Computed values

## Fe2CoPt2Ni3 (Pmmm), P = 4 GPa
DFT-r2SCAN results
cell volume per atom: 12.1 Å³/atom